r²SCAN predicts that Y<sub>4</sub>GeSe<sub>3</sub> in I4/mmm, no. 139 has an interband ε2 (0.5 eV) of 16, an interband ε2 (0.75 eV) of 8.2, an interband ε2 (1 eV) of 3.8, an interband ε2 (1.25 eV) of 2.3, an interband ε2 (1.5 eV) of 3.3 and an interband ε2 (2 eV) of 5.4.